Calculated properties

* tetragonal Mg3Cu13 intermetallic [P4mm, tetragonal]: r2SCAN average Mg Bader charge 1.58 e, average Cu Bader charge -0.37 e